Computed values

PBEsol+DMFT run on Ti2MoPd3Ge3 (space group Amm2, orthorhombic) finished: γ = 20.502 mJ/(mol K²)
DFT (r2SCAN) run on Hf3NbRu2 (space group P4/mmm, tetragonal) finished: distance to the convex hull = 39 meV/atom, cohesive energy per atom = 6.89 eV per atom, total density of states (TDOS) at EF = 0.63 per eV per atom, band value of the electronic specific heat coefficient = 8.88 mJ/(mol K²), mass per unit volume = 12.86 g/cm³, formation energy E_f calculated with spin–orbit coupling (SOC) = -0.545 eV per atom
DFT (r2SCAN) run on Sc3Zn11 (space group Immm, orthorhombic) finished: distance to the convex hull = 11 meV/atom, cohesive energy per atom = 2.33 eV per atom, total density of states (TDOS) at EF = 0.48 per eV per atom, band value of the electronic specific heat coefficient = 16.0 mJ/(mol K²), mass per unit volume = 6.33 g/cm³
DFT (r2SCAN) run on RbPdTl (space group P21/m) finished: distance to the convex hull = 0.0 meV/atom, cohesive energy per atom = 2.52 eV per atom, total density of states (TDOS) at EF = 0.28 per eV per atom, band value of the electronic specific heat coefficient = 1.98 mJ/(mol K²), mass per unit volume = 6.75 g/cm³, formation energy E_f calculated with spin–orbit coupling (SOC) = -0.231 eV per atom
DFT (r2SCAN) run on amorphous Fe59Cr25B11Si5 (remark: a learned potential made the glass) finished: S_vib at T = 300 K = 3.19 k_B per atom, E_ZPE = 43.7 meV/atom
DFT (r2SCAN) run on Ba3Mg2Zn3 (space group Cmcm, orthorhombic) finished: distance to the convex hull = 36 meV/atom, cohesive energy per atom = 1.88 eV per atom, total density of states (TDOS) at EF = 0.63 per eV per atom, band value of the electronic specific heat coefficient = 11.84 mJ/(mol K²), mass per unit volume = 4.14 g/cm³
r2SCAN+U run on Mn2NbO3(PO4) (space group Cm, monoclinic) finished: 50 K vibrational entropy = 15 J/(mol K), 100 K vibrational entropy = 57 J/(mol K), 200 K vibrational entropy = 143 J/(mol K), 298 K vibrational entropy = 214 J/(mol K), 600 K vibrational entropy = 371 J/(mol K), 1000 K vibrational entropy = 502 J/(mol K)
r2SCAN+rVV10 run on Rb5PdAuO2 (space group P4/mmm, tetragonal) finished: distance to the convex hull = 57 meV/atom, cohesive energy per atom = 2.76 eV per atom, total density of states (TDOS) at EF = 0.43 per eV per atom, band value of the electronic specific heat coefficient = 9.09 mJ/(mol K²), mass per unit volume = 4.44 g/cm³, formation energy E_f calculated with spin–orbit coupling (SOC) = -0.736 eV per atom